First-principles data

When SnCu₂Cl₆ in R3, #146 (+1.5% biaxial strain in the (0001) plane) is calculated with RS-DDH, the calculated band gap Eg is 2.59 eV.

When AmZnFrSe₃ in Cmcm, #63 is calculated with hybrid DFT (HSE06), the calculated minimum vertical gap between the valence and conduction bands is 1.54 eV.

When Ti₅Cr₃Li₄O₁₆ in Cm, #8 is calculated with r2SCAN+U, the average volume per atom is 10.0 A^3/atom.

When Ca2LaRuO6 in Pc is calculated with hybrid DFT (HSE06) (remark: without spin-orbit coupling), the HSE06 hole complexity factor is 1.1, the hole mass mh along the lowest-mass direction with the HSE06 hybrid functional is 2.85 m₀, the HSE06-calculated hole mass mh along the highest-mass direction is 10.38 m₀, the minimum same-k energy spacing between the topmost valence band and the next near the valence band maximum in HSE06 is 0.08 eV, the assured hole complexity factor calculated with the HSE06 hybrid functional is 1.1 and the assured hole density-of-states effective mass (HSE06) is 3.60 m₀.

When ordered Hf₀.₅Ti₀.₅S₃ in Pm, #6 (at 300 K) is calculated with r2SCAN+rVV10, the cubic anharmonicity of the forces at classical thermal amplitudes as a percentage of the harmonic term is 16, the percent of heat-carrying phonon scattering due to four-phonon processes is 11 and the tunnelling contribution as a percentage of thermal conductivity is 2.

When a selenium vacancy (V_Se) in defect chalcopyrite Al₂HgSe₄ is calculated with r2SCAN with HSE06 band edges, the (2+/0) defect level above the top of the valence band is 1.05 eV, the (2+/0) defect level below the bottom of the conduction band is 1.36 eV, the acceptor ionization energy (0/-) is 2.15 eV and the (0/-) defect level below the bottom of the conduction band is 0.26 eV.

We ran DFT (r2SCAN) on AlNi₈Ge₂ in Immm, #71 and found that its Drude plasma frequency is 3.75 eV, its Fermi velocity vF (rms) is 3.60 ×10⁵ m/s, its interconnect figure of merit ρλ is 13.5 ×10⁻¹⁶ Ω m², its minimum unscreened plasma frequency is 3.20 eV, its ωp,max is 4.63 eV and its ρ × λ (best axis) is 9.12 ×10⁻¹⁶ Ω m².

We ran r2SCAN+rVV10 on TlGaSe2 in I4/mcm and found that its electron effective mass in the ab plane is 0.47 m₀ and its conduction-band effective mass along c is 0.27 m₀.

We ran r2SCAN + SOC on HfMnRuAl in F-43m and found that its m_orb(Hf) for M ∥ a is -0.014 μB, its m_orb(Mn) for M ∥ a is -0.009 μB and its m_orb(Ru) for M ∥ a is 0.009 μB.

We ran DFT (r2SCAN) on the (100) facet of BeHgSi₂N₄ in I4̄, #82 and found that its surface energy is 1.57 J/m^2.

We ran r2SCAN+U on GaCrSnO6 in P42nm and found that its Ga c-axis RMS displacement at 298 K is 0.058 Å, its root-mean-square displacement of gallium perpendicular to the c axis at 298 K is 0.074 Å, its Cr c-axis RMS displacement at 298 K is 0.054 Å, its root-mean-square displacement of chromium perpendicular to the c axis at 298 K is 0.069 Å, its Sn c-axis RMS displacement at 298 K is 0.054 Å and its root-mean-square displacement of tin perpendicular to the c axis at 298 K is 0.066 Å.

We ran r2SCAN and r2SCAN+rVV10 on ordered AgTe₀.₅SeS₀.₅ in Cc, #9 and found that its largest component of the Pockels tensor is 27.9 pm/V, its maximum electro-optic figure of merit n³r is 1336 pm/V and its max. EO figure of merit n³r/εr (εr parallel to the field) is 61.0 pm/V.

We ran DFT (r2SCAN) on Au₄Mg₆Ba in P6̄m2, #187 and found that its Fermi-level DOS projected onto Ba 5d orbitals (per eV per Ba atom) is 1.19 and its Fermi-level DOS projected onto Au 5d orbitals (per eV per Au atom) is 0.050.

We ran r2SCAN+rVV10 on Cu2ZnGeTe4 in I-4 and found that its average volume per atom is 26.8 A^3/atom.

We ran r2SCAN + SOC on AgCe₂Cs₃S₆ in C2/m, #12 and found that its VB spin splitting is 0.00 meV, its valence-band spin-splitting coefficient α is 0.00 eV Å, its conduction-band spin splitting is 0.00 meV and its SOC-induced spin-splitting parameter α (conduction band) is 0.00 eV Å.

We ran r2SCAN+rVV10 on Hg₂KO₂I in P6₂22, #180 and found that its I 5p PDOS per atom integrated over occupied states is 5.7 and its VBM-referenced center of mass of the occupied I 5p partial DOS is -0.97 eV.

When V₃Tl₂LiF₁₂ in R3̄m, #166 is calculated with hybrid DFT (HSE06), the max. abs. magnetic moment per V atom (within atomic spheres) is 1.51 μB.

We ran DFT (r2SCAN) on Er2CrS4 in Pca21 and found that its Néel temperature excluding 4f moments is 105 K, its MFA critical temperature neglecting the 4f magnetic moments is 338 K, its θCW without 4f moments is 316 K, its spin wave (SW) bandwidth WSW is 80 meV, its maximum magnon velocity is 4.9 km s⁻¹ and its slowest magnon speed is 0.98 km s⁻¹.

When AuRh₃La₂ in R3̄m, #166 is calculated with DFT (r2SCAN), the unscreened Drude ħω_p is 3.67 eV, the lowest plasmon frequency is 9.83 eV, the negative of the ratio of the real to the imaginary part of the permittivity at 633 nm is 0.22, the absorptance averaged over the solar spectrum in the opaque limit is 40 %, the luminous transmittance of a 10 nm thick film is 22 % and the width of the hyperbolic region is 0.00 eV.

When Rh₃Ru₃MoTa in P6̄m2, #187 is calculated with PBEsol+DMFT, the max. long-lived d moment (PM state) is 0.100 μB, the max. d-shell μ_inst is 1.787 μB and the mass enhancement m*/m is 1.147.

When a sulfur vacancy (V_S) in AlCuSeS in I2₁2₁2₁, #24 is calculated with r2SCAN with HSE06 band edges, the full width at half maximum of the emission band at 300 K for hole capture at charge -1 is 0.27 eV.

When MnGa2S4 in I-4 is calculated with r2SCAN and HSE06 (remark: signs depend on the cell's orientation), the piezoelectric coefficient d14 is -2.6 pC/N, the piezoelectric coefficient d15 is 0.1 pC/N, the piezoelectric coefficient d31 is -1.4 pC/N and the piezoelectric coefficient d36 is -6.4 pC/N.

We ran DFT (r2SCAN) on the (011̄2) facet of OsTi₁₁B₂₄ in R3̄m, #166 and found that its surface energy is 3.42 J/m^2.

When a dysprosium vacancy (V_Dy) in dysprosium oxide fluoride in R3̄m, #166 is calculated with r2SCAN with HSE06 band edges, the number of unpaired electrons outside 4f shells in charge state +3 is 0.00, the number of unpaired electrons outside 4f shells in charge state +2 is 1, the number of unpaired electrons outside 4f shells in charge state +1 is 0.00, the number of unpaired electrons outside 4f shells in charge state 0 is 1, the number of unpaired electrons outside 4f shells in charge state -2 is 1 and the number of unpaired electrons outside 4f shells in charge state -3 is 0.00.

When bixbyite gadolinium sesquioxide is calculated with r2SCANh, the ΔEf is -3.73 eV/atom. Experimentally, it has a formation enthalpy of -1819.6 kJ/mol (298.15 K).

When an erbium dopant on a calcium site (Er_Ca) in Ca₅B₃O₉F in Cm, #8 (site 4b at 0.11 0.38 0.29, in the growth that favours it most) is calculated with r2SCAN with HSE06 band edges, the formation energy for EF in the middle of the band gap is -0.51 eV.

When GdK₃P₂S₈ in P2₁, #4 is calculated with r2SCAN+rVV10, the E_hull is 0.0 meV per atom, the E_coh is 4.01 eV/atom and the theoretical density is 2.81 g/cm³.

When RhNi₇Mg₃Y in R3m, #160 is calculated with DFT (r2SCAN), the Fermi-level DOS projected onto Y 4d orbitals (per eV per Y atom) is 0.66, the Fermi-level DOS projected onto Ni 3d orbitals (per eV per Ni atom) is 1.03 and the Fermi-level DOS projected onto Rh 4d orbitals (per eV per Rh atom) is 0.91.

We ran DFT (r2SCAN) on H₅O₉KS₂ in P2₁/c, #14 and found that its K 3p PDOS per atom integrated over occupied states is 6.0, its VBM-referenced center of mass of the occupied K 3p partial DOS is -10.27 eV, its H 1s PDOS per atom integrated over occupied states is 0.4, its VBM-referenced center of mass of the occupied H 1s partial DOS is -8.30 eV, its S 3p PDOS per atom integrated over occupied states is 1.3 and its VBM-referenced center of mass of the occupied S 3p partial DOS is -6.02 eV.

When the (100) facet of Sn₂Mg₂Sr in P4/nmm, #129 (4.7 Å film) is calculated with hybrid DFT (HSE06) (remark: doubtful: it includes the strain energy of another functional's geometry), the surface energy is 0.59 J/m^2.

When Sn₂YTlBr₈ in P2/m, #10 is calculated with r2SCAN+rVV10, the dNN(Y–Br) is 2.80 Å, the dNN(Sn–Br) is 2.88 Å and the dNN(Tl–Br) is 3.19 Å.

We ran PBE0 on the magnesium-calcium pair (Mg_Zr–Ca_Zr) in m-zirconium(IV) oxide (remark: the host may rearrange around Ca_Zr–Mg_Zr(0); the host may rearrange around Ca_Zr–Mg_Zr(-1)) and found that its acceptor ionization energy (0/-) is 1.65 eV.